DFT results

At the r²SCAN+U level, CoO₁₄S₂Tb₂Te₂ (space group P1̄, No. 2) (300 K) shows a frequency below which heat is carried (50%) of 43 cm-1.

At the DFT-PBEsol level, a neutral Al_{Ti} center (next to 6 Al, 4 Pd and 4 Ti) in intermetallic Ti₃Pd₂Al₂ (space group R3̄m, No. 166) (28-atom cell, chemical potentials of the pure elements) shows a defect formation energy of -0.52 eV.

At the r²SCAN+rVV10 level, Fr2CaAt4 (space group I4/mmm) shows a nearest neighbours (Ca–At) of 3.11 Å and a nearest neighbours (Fr–At) of 3.92 Å.

At the DFT-r2SCAN level, Mn2ZnC (space group P63/mmc) shows a log moment slope with log volume of 0.65 and a hydrostatic bulk modulus of 141 GPa.

According to HSE06@PBE, ordered Ga₀.₅Al₀.₅Se₀.₇₅S₀.₂₅ (space group P3m1, No. 156) (at 3 gigapascals) has a calculated band gap of 1.44 eV.

According to DFT-r2SCAN, VGe₂ (vanadium germanide) (space group Fddd, No. 70) has an elastic constant (C11) of 220 GPa, an elastic constant (C12) of 91.0 GPa, an elastic constant (C13) of 69.6 GPa, an elastic constant (C22) of 211 GPa, an elastic constant (C23) of 85.3 GPa and an elastic constant (C33) of 235 GPa.

At the DFT-r2SCAN level, AsLuSe (space group Pnma, No. 62) shows an elongation of the equilibrium shape of 1.01, a flatness of the equilibrium shape of 1.732, a share of the equilibrium shape on its main form of face of 43 %, a mean surface energy of the equilibrium shape of 0.59 J/m², a formation energy of a 5 nm particle of -1.421 eV per atom and a sphericity of the equilibrium shape of 0.87.

At the optB88-vdW level, ordered Zr₀.₅Ti₀.₅GeO₄ (space group I4̄, No. 82) (+2.4% (001) biaxial strain, out-of-plane dimension fixed) (remark: doubtful) shows a mean electron mass of 7.31 m_e.

According to r²SCAN with HSE06 band edges, a N_{O} center in BaZrO₃ (barium zirconium oxide) (space group I4/mcm, No. 140) (Wyckoff site 4a, x = 0, y = 0, z = 0.25) has a zero phonon line (electron capture at charge 0) of 2.80 eV, a relaxation energy (electron capture at charge 0) of 1.25 eV, a mean phonon energy (electron capture at charge 0) of 51 meV and an emission peak if radiative (electron capture at charge 0) of 1.55 eV.

At the DFT-r2SCAN level, LaPdCuGe₂ (lanthanum palladium copper germanide) (space group I4̄m2, No. 119) shows an electron phonon coupling lambda of 0.39, a three lowest branches share of lambda of 39 %, a superconducting temperature of 0.19 K, a superconducting temperature anisotropic of 0.20 K, a superconducting temperature by McMillan's formula of 0.22 K and a superconducting temperature by Allen and Dynes formula of 0.22 K.

At the r²SCAN+rVV10 level, NaPb₂YBr₈ (sodium lead yttrium bromide) (space group P2/m, No. 10) shows a distance to the next valence band of 0.04 eV.

At the DFT-r2SCAN level, molybdenum-silicon glass (51 at.% Mo and 49 at.% Si) (remark: a learned potential made the glass) shows a harmonic heat capacity (500 K) of 0.379 J/(g K) and a harmonic heat capacity (600 K) of 0.384 J/(g K).

At the DFT-r2SCAN level, Cu3SbSe4 (space group Pmn21) shows an electrons per atom (filled shells, Cu 3d) of 9.7, a band centre from the Fermi level (filled shells, Cu 3d) of -2.33 eV, an electrons per atom (filled shells, Sb 5s) of 1.6, a band centre from the Fermi level (filled shells, Sb 5s) of -10.58 eV, an electrons per atom (filled shells, Sb 5p) of 2.6 and an electrons per atom (filled shells, Se 4p) of 4.7.

At the r²SCAN+DMFT at 600 K with a fixed double counting level, BFe₆Ge₂ (space group P6̄2m, No. 189) shows a magnetic ions' share of the states at the poorer edge of the gap by DMFT, taken as 0 if there is no gap or a wide band sets it of 0.00 % and a mean lasting moment of the Fe atoms by DMFT of 1.37 μB.

At the DFT-r2SCAN level, Mn₆AlP₄ (manganese aluminum phosphide) (space group P6̄m2, No. 187) shows a field gradient Vzz (Al) of 0.43 ×10²¹ V/m², a field gradient's asymmetry (Al) of 0.76, a quadrupole coupling size (Al) of 1.54 MHz and a highest NQR line (Al) of 0.424 MHz.

At the HSE06+SOC level, ordered GeTe₀.₈Se₀.₂ (space group C2/m, No. 12) shows a undoped conductivity over relaxation time (900 K) of 2.8 ×10¹⁸ per Ω m s.

According to DFT-r2SCAN, intermetallic V₆FeRu (space group Cmmm, No. 65) has an electrons per atom (filled shells, V 3d) of 4.0, a band centre from the Fermi level (filled shells, V 3d) of -1.74 eV, an electrons per atom (filled shells, Fe 3d) of 6.8, a band centre from the Fermi level (filled shells, Fe 3d) of -2.30 eV, an electrons per atom (filled shells, Ru 4d) of 7.3 and a band centre from the Fermi level (filled shells, Ru 4d) of -3.40 eV.

At the DFT-r2SCAN level, Rh6CuAl5 (space group Cmmm) shows an energy of formation of -1.01 eV/atom.

At the DFT-r2SCAN level, PdPtAgSb (space group F-43m) shows a mean Bader basin volume (Pd) of 16.4 Å³, a mean Bader basin volume (Pt) of 19.4 Å³, a mean Bader basin volume (Ag) of 15.3 Å³ and a mean Bader basin volume (Sb) of 17.9 Å³.

According to DFT-HSE06, Sc₂Te₃ (scandium telluride) (space group R3̄c, No. 167) has a calculated least direct gap of 1.10 eV, a calculated band gap with spin-orbit coupling of 0.70 eV and a calculated least direct gap with spin-orbit coupling of 0.82 eV.

At the DFT-PBEsol level, MgS₃Se₃Zn₅ (space group P3m1, No. 156) shows a bulk modulus of 67 GPa.

According to DFT-r2SCAN, NaAsS2 (space group P21/c) (at 300 K) has a frequency below which heat is carried in 100 nm grains (50%) of 49 cm-1 and a frequency below which heat is carried in 100 nm grains (90%) of 157 cm-1.

According to DFT-r2SCAN, intermetallic Ti₆InBi (space group Pm3̄, No. 200) has an energy of formation of -0.19 eV/atom.

At the PET-OMat-S (machine-learned potential) level, B₃N₂P (space group I4̄m2, No. 119) shows a shear modulus (Hill average) of 208.9 GPa, a Young's modulus (Hill average) of 492.2 GPa, an elastic constant C11 of 513.1 GPa, an elastic constant C12 of 67.25 GPa, an elastic constant C13 of 152.9 GPa and an elastic constant C33 of 531.6 GPa.

At the r²SCAN+rVV10 level, Pm-3m PrCd(110) on Cc Cu2GeSe3(010) shows a shortest distance across of 2.77 Å and an interface dipole of -1.34 eV.

At the DFT-r2SCAN level, intermetallic Ir₂In₃ (space group P3̄m1, No. 164) shows an electrons per atom (filled shells, Ir 5d) of 8.2, a band centre from the Fermi level (filled shells, Ir 5d) of -2.38 eV, an electrons per atom (filled shells, In 5s) of 1.0, a band centre from the Fermi level (filled shells, In 5s) of -6.36 eV, an electrons per atom (filled shells, In 5p) of 2.0 and a band centre from the Fermi level (filled shells, In 5p) of -3.79 eV.

At the DFT-r2SCAN level, AgScSe₂ (silver scandium selenide) (space group P4̄2₁m, No. 113) shows a gap slope with pressure of -18.3 meV/GPa, a calculated gap slope with log volume of 1.20 eV, a calculated least direct gap slope with log volume of 1.34 eV and a hydrostatic bulk modulus of 65.5 GPa.

According to r²SCAN+rVV10, K2Au2ThSe4 (space group C2/m) has an energy of formation of -1.20 eV/atom.

At the rev-vdW-DF2 level, a neutral Ru_{Mo} center in intermetallic MoRu₄Al₃ (space group I4/mmm, No. 139) (32-atom cell, chemical potentials of the pure elements) (remark: doubtful: it includes the strain energy of another functional's geometry) shows a defect formation energy of 1.42 eV.

At the DFT-r2SCAN level, LiCu₃TiS₄ (lithium copper titanium sulfide) (space group P4̄3m, No. 215) shows an electrons per atom (filled shells, Cu 3d) of 9.7, a band centre from the valence band top (filled shells, Cu 3d) of -2.05 eV, an electrons per atom (filled shells, Ti 3d) of 2.9, a band centre from the valence band top (filled shells, Ti 3d) of -3.01 eV, an electrons per atom (filled shells, S 3p) of 4.9 and a band centre from the valence band top (filled shells, S 3p) of -3.74 eV.

According to r²SCAN with HSE06 band edges, Ni on Ti's site in rhombohedral BaTiO3 (space group R3m) (in the growth that favours it most) has a formation energy with Fermi level at valence band top (charge -1) of 2.80 eV, a formation energy with Fermi level at valence band top (charge -2) of 3.93 eV and a formation energy with Fermi level at valence band top (charge -4) of 12.24 eV.

At the r²SCAN+rVV10 level, La4BiSbTe2 (space group P2/m) shows a quadrupole coupling size (Sb) of 20.2 MHz and a highest NQR line (Sb) of 6.05 MHz.